Computed values

rigid-ion Morse (force field) run on Sr3Sc2O6 [I4/mmm], (001)-plane biaxial strain: -2.4% finished: E_strained − E_unstrained = 17.41 meV/atom, average in-plane stress (tensile positive) = -7.901 GPa
PET-OMat-S (machine-learned potential) run on ordered BaS0.2Se0.8 [Immm], +2.4% axial strain along [010] at fixed cross-section finished: E_strained − E_unstrained = 4.738 meV/atom, uniaxial stress σ (positive in tension) = 1.640 GPa
PET-OMat-S+D3(BJ) (machine-learned potential) run on ordered Hf0.5Zr0.5O2 [Pc], (001)-plane biaxial strain: +0.5% finished: E_strained − E_unstrained = 0.752 meV/atom, average in-plane stress (tensile positive) = 2.123 GPa
SCAN run on aluminium niobate [I-4m2], (001) in-plane biaxial strain of +2%, no out-of-plane cell relaxation finished: E_strained − E_unstrained = 12.71 meV/atom, average in-plane stress (tensile positive) = 8.990 GPa
r2SCAN+D3(BJ) run on Ca2Al2Te5 [P-3m1], (0001)-plane biaxial strain: +0.8% finished: E_strained − E_unstrained = 0.926 meV/atom, average in-plane stress (tensile positive) = 0.589 GPa
r2SCAN run on La9Co2NiBi3 [P-3m1], ε_[1-100] = -2.4%, uniaxial finished: E_strained − E_unstrained = 2.493 meV/atom, uniaxial stress σ (positive in tension) = -0.971 GPa
r2SCAN run on ScInAlN3 [P3m1], -1.5% uniaxial strain along [1-100] finished: E_strained − E_unstrained = 2.806 meV/atom, uniaxial stress σ (positive in tension) = -5.396 GPa
MACE-MPA-0 (machine-learned potential) run on TiNbAl [P6_3/mmc], shear strain of +2.4% between the [11-20] and [1-100] directions finished: E_strained − E_unstrained = 2.199 meV/atom, shear stress component = 1.746 GPa
WC run on aluminium oxide [R3m], (0001)-plane biaxial strain: -1.5% finished: E_strained − E_unstrained = 7.559 meV/atom, average in-plane stress (tensile positive) = -9.023 GPa
MACE-MPA-0 (machine-learned potential) run on ZrNi2Si2 [I4/mmm], shear strain of +6.75% between the [100] and [001] directions finished: E_strained − E_unstrained = 19.54 meV/atom, shear stress component = 6.661 GPa
r2SCAN run on insoluble anhydrite (calcium sulphate), ε_[100] = -0.8%, uniaxial finished: E_strained − E_unstrained = 0.336 meV/atom, uniaxial stress σ (positive in tension) = -1.071 GPa
MACE-MPA-0+D3(BJ) (machine-learned potential) run on zirconium(IV) sulfide [R-3m], (0001)-plane biaxial strain: -3% finished: E_strained − E_unstrained = 23.02 meV/atom, average in-plane stress (tensile positive) = -5.664 GPa
GFN1-xTB (tight binding) run on Ag8Al [I4/mmm], (110)-plane biaxial strain: -3% finished: E_strained − E_unstrained = 7.534 meV/atom, average in-plane stress (tensile positive) = -2.434 GPa
Stillinger-Weber (force field) run on Hg2Zn4S3Se3 [P3m1], +1% uniaxial strain along [0001] finished: E_strained − E_unstrained = 0.612 meV/atom, uniaxial stress σ (positive in tension) = 0.858 GPa
PBEsol run on rock-salt CaTe [Fm-3m], -3.6% biaxial strain in the (001) plane finished: E_strained − E_unstrained = 30.51 meV/atom, average in-plane stress (tensile positive) = -4.721 GPa
N12 run on MgBi2O6 [P4_2/mnm], ε_[001] = +3%, uniaxial finished: E_strained − E_unstrained = 6.913 meV/atom, uniaxial stress σ (positive in tension) = 5.866 GPa
rVV10 run on C4H16B5NO11 [P1], (001)-plane biaxial strain: -1.5% (remark: doubtful: the cell isn't fully relaxed) finished: E_strained − E_unstrained = 0.426 meV/atom, average in-plane stress (tensile positive) = -0.519 GPa
Stillinger-Weber (force field) run on ordered Cd0.6Hg0.4S0.2Se0.8 [R3m], +2% axial strain along [0001] at fixed cross-section finished: E_strained − E_unstrained = 3.227 meV/atom, uniaxial stress σ (positive in tension) = 1.879 GPa
PET-OMAD-S+D3(BJ) (machine-learned potential) run on sulphur [P2_1/c], (010) in-plane biaxial strain of +2%, no out-of-plane cell relaxation (remark: doubtful: it relaxed to a cell whose proportions differ from the given one's by over 8%) finished: E_strained − E_unstrained = 1.889 meV/atom, average in-plane stress (tensile positive) = 0.664 GPa
EAM (force field) run on FeCo3Pt [P2_1/m], (001)-plane biaxial strain: +0.75% finished: E_strained − E_unstrained = 0.486 meV/atom, average in-plane stress (tensile positive) = 0.844 GPa
MACE-MPA-0 (machine-learned potential) run on Ru3Al2Si [Cmmm], (100) in-plane biaxial strain of +4.5%, no out-of-plane cell relaxation finished: E_strained − E_unstrained = 74.98 meV/atom, average in-plane stress (tensile positive) = 17.82 GPa
SevenNet-0 (machine-learned potential) run on CdIn2SnO6 [R3], ε_[1-100] = +3%, uniaxial finished: E_strained − E_unstrained = 5.136 meV/atom, uniaxial stress σ (positive in tension) = 4.063 GPa
PET-OMAD-S (machine-learned potential) run on ordered Sr0.5Ca0.5HfN2 [P4mm], (001) in-plane biaxial strain of +1.6%, no out-of-plane cell relaxation finished: E_strained − E_unstrained = 6.866 meV/atom, average in-plane stress (tensile positive) = 4.214 GPa
PBEsol run on Au2SbAsS4 [P1], -3% biaxial strain in the (010) plane finished: E_strained − E_unstrained = 4.655 meV/atom, average in-plane stress (tensile positive) = -1.071 GPa
r2SCAN run on Ga2AlBP4 [R3m], (11-20) in-plane biaxial strain of -2.25%, no out-of-plane cell relaxation finished: E_strained − E_unstrained = 15.15 meV/atom, average in-plane stress (tensile positive) = -6.221 GPa
BEEF-vdW run on wurtzite boron arsenide [P6_3mc], (10-10)-plane biaxial strain: +1% finished: E_strained − E_unstrained = 2.897 meV/atom, average in-plane stress (tensile positive) = 3.296 GPa
revTPSS run on RbBrF2 [P6_3/mmc], (0001)-plane biaxial strain: +2% finished: E_strained − E_unstrained = -0.266 meV/atom, average in-plane stress (tensile positive) = 0.325 GPa
SevenNet-l3i5 (machine-learned potential) run on Hf3C2Sb [P63/mmc], -0.75% biaxial strain in the (0001) plane finished: E_strained − E_unstrained = 1.654 meV/atom, average in-plane stress (tensile positive) = -2.234 GPa
r2SCAN run on CdHfF6 [P4/mmm], -2.25% biaxial strain in the (001) plane, other dimensions held finished: E_strained − E_unstrained = 17.14 meV/atom, average in-plane stress (tensile positive) = -6.082 GPa
WC run on indium(III) nitride [F-43m], +2% axial strain along [110] at fixed cross-section finished: E_strained − E_unstrained = 4.017 meV/atom, uniaxial stress σ (positive in tension) = 3.977 GPa
optB88-vdW run on stannite Cu2ZnSiTe4 [I-42m], (001)-plane biaxial strain: +0.8% finished: E_strained − E_unstrained = 0.723 meV/atom, average in-plane stress (tensile positive) = 0.510 GPa
PET-OMAD-S (machine-learned potential) run on Na3Ba3Sb2Bi [P-62m], shear strain of +1.2% between the [11-20] and [0001] directions finished: E_strained − E_unstrained = 0.330 meV/atom, shear stress component = 0.260 GPa